First-principles data

K8CmO6 (R-3) by r2SCAN meta-GGA -> energy above the ground-state hull 71 meV atom⁻¹, cohesive energy of the solid 3.39 eV per atom, D_calc 3.89 g/cm³, total magnetic moment 6 μB per formula unit, DFT+SOC formation energy -1.558 eV per atom
B8 BaO by PET-OMat-S (machine-learned potential) -> minimum optical phonon frequency ω_min at the Γ point (imaginary modes negative) 78.00 1/cm
CaF2 (Fm-3m), vacancy of F next to a vacancy of F by PBE0 (remark: at or just beyond a band edge in HSE06) -> (1-/2-) defect level above the top of the valence band 9.98 eV, (1-/2-) defect level below the bottom of the conduction band 0.23 eV
MgGa2S2Te2 (P1) by TASK -> hole effective mass (harmonic mean over directions) 1.026 m0
WRuCoAl (Pmmm) by HSE06 hybrid DFT -> ΔH_f -0.34 eV per atom
Cu6Al5 (Cmmm) by r2SCAN meta-GGA -> plasma energy ħω_p 6.25 eV, root mean square (RMS) electron velocity on the Fermi surface 10.3 ×10⁵ m/s, ρ_0 × λ 13.5 ×10⁻¹⁶ Ω m², lowest plasma frequency ω_p 5.89 eV, Drude plasma energy (maximum over directions) 6.88 eV, ρλ along the most favorable axis 10.9 ×10⁻¹⁶ Ω m²
NaLaZr2O6 (Imm2) by r²SCAN shifted to the HSE06 gap -> energy at which direct absorption first reaches 1 per micrometre 5.55 eV, calculated absorption onset relative to the band gap 0.28 eV, energy at which direct absorption first reaches 10 per micrometre 5.73 eV, direct contribution to the absorption coefficient at 589 nm 0.00 per μm, theoretical maximum power conversion efficiency of a 0.5 μm thick solar cell from direct absorption 0.0 %
Rb3NaPbO4 (P2_1/c) by r2SCAN meta-GGA -> rigidity modulus 16.0 GPa, elastic modulus 41.5 GPa, transverse contraction ratio 0.30, D_calc 4.84 g/cm³, bulk modulus (K) 33.7 GPa, universal anisotropy index A^U 0.21
CsCeTe2 (P6_3/mmc) by r²SCAN+rVV10 -> ΔH_f -1.68 eV per atom
BaMnSi3O9 (P-6c2) by r²SCAN+U -> average electron effective mass 48.00 m0
FeSb2F8 (P-1) by r²SCAN+U+rVV10 -> average electron effective mass 2.50 m0
LaPd2Sn (P6_3/mmc) by r2SCAN meta-GGA -> real dielectric function ε_1(633 nm) -0.67, imaginary part of the relative permittivity at 633 nm 8.5
CdI2-type SiS2 (P-3m1), +4.5% shear strain between [0001] and [1-100] by r²SCAN+D3(BJ) -> energy difference ΔE with respect to the unstrained lattice 1.013 meV atom⁻¹, shear stress 0.358 GPa
SrLaPS (R3m) by r²SCAN+rVV10 -> electric field gradient V_zz at Sr -0.62 ×10²¹ V/m², Sr quadrupolar asymmetry parameter η_Q 0.00, Sr NQCC (absolute value) 4.56 MHz, highest Sr NQR frequency 0.760 MHz, electric field gradient V_zz at La 3.16 ×10²¹ V/m², La quadrupolar asymmetry parameter η_Q 0.00
Zr3Ir2Zn (Pmma) by r2SCAN meta-GGA -> reflectance at 450 nm 50 %, reflectance at 550 nm 56 %, reflectance at 633 nm 58 %, reflectance at 650 nm 58 %
Li16Nb2ON8 (R-3) by r2SCAN meta-GGA -> Fröhlich polaron constant α of conduction electrons 1.85, binding energy of the electron polaron 148 meV, Fröhlich coupling constant α for holes 3.75, hole polaron stabilization energy 308 meV, mean longitudinal optical phonon energy 78 meV